AgIn2SbTe2 (No. 36) by r²SCAN+SOC (remark: The undoped crystal's own electrons and holes change the coefficient by 10 μV/K or more up to 10¹⁸ per cm³ at 300 K, up to 10¹⁹ at 600 K and up to 10²⁰ at 900 K, and the second set's often at heavier doping and lower temperature too. Those values, of which some even have their sign reversed, hang on the gap, and on giving electrons and holes the same relaxation time. r2SCAN usually makes a gap too narrow. HSE06 gives these bands a gap of 0.35 eV) => equilibrium electron-hole pair density of the undoped crystal at 300 K 1.1e+17 cm⁻³, equilibrium electron-hole pair density of the undoped crystal at 600 K 1.8e+18 cm⁻³, equilibrium electron-hole pair density of the undoped crystal at 900 K 8.2e+18 cm⁻³
SrIr4Zn8 (I4/mmm) by r²SCAN => bulk resistivity times mean free path along the axis where the product is largest 17.8 ×10⁻¹⁶ Ω m²
Nb-Zr compound NbZr3 (No. 25), fixed HfZr3 cell by rVV10 => N(E) within ~0.2 eV of EF 1.551 states/eV per atom, mean magnitude of the group velocity on the Fermi surface 3.162 10⁵ m/s
Hf-Cu-Zn-Ga compound Hf4CuZnGa2 (No. 166) by GGA-PBEsol => N(E) within ~0.4 eV of EF 0.633 states/eV per atom
Ba3In2P4 (C2/c) by r²SCAN and r²SCAN+rVV10 => electronic contribution to the dielectric constant 8.46, ionic contribution to the dielectric constant 9.70, index of refraction (n) 2.91, birefringence magnitude 0.225, R (below Eg) 0.238, electronic contribution to the polarizability 45.8 Å³ per formula unit
Ac2O6Se (No. 225) by r²SCAN => actinium electric field gradient (Vzz) 0.00 ×10²¹ V/m², selenium electric field gradient (Vzz) 0.00 ×10²¹ V/m², oxygen electric field gradient (Vzz) 12.0 ×10²¹ V/m², (Vxx − Vyy)/Vzz at the O site 0.00, abs(CQ) for O 7.44 MHz, highest-frequency O NQR line 2.23 MHz
K-Au compound KAu2 (No. 74) by GGA-PBEsol => Debye temperature derived from elastic moduli 147.0 K
BaAu2GeS4 (C2221) by r²SCAN (remark: without LO-TO splitting) => top zone-centre optical mode 377 1/cm
wurtzite AlN, defect pair of Al-site Li and Al-site Y (Li_{Al}–Y_{Al}) by r²SCAN => relative energy of the most stable configuration found at 4.37 Å separation (q = -2, closest pair set to zero) 0.09 eV
B14Cl2Li10O25 (No. 196) by r²SCAN => ωLO,max 1425 1/cm
B3NO3 (No. 155) by r²SCAN => net magnetic moment μ 0.0 Bohr magnetons per atom
Nb-Os-Pt compound Nb6OsPt (No. 200) by r²SCAN => average Bader charge of Nb 0.73 e, average Bader charge of Os -2.20 e, average Bader charge of Pt -2.15 e
CdSb-type ZnAs(010)/cubic SrTiO3(110) interface by r²SCAN+rVV10 => work of separation W_sep 0.45 J m-2, shortest film–substrate distance 1.82 angstrom, interface dipole Δ 0.04 eV
sodium rhenium fluoride Na2ReF6 (No. 136) by r²SCAN => average Bader charge of Na 0.91 e, average Bader charge of Re 2.54 e, average Bader charge of F -0.73 e
HfMn2 (P63/mmc), (0001) surface, ending in half a plane of Mn over Hf by r²SCAN => outward shift δz of outer Mn atoms with respect to mid-slab -0.07 angstrom
yttrium silver scandium telluride YAg3Sc2Te6 (No. 12) by r²SCAN+rVV10 => hole effective mass at 5° from the a axis 0.19 m_e, hole effective mass along the b axis 0.23 m_e, hole mass 5° off the ab-plane normal 0.78 m_e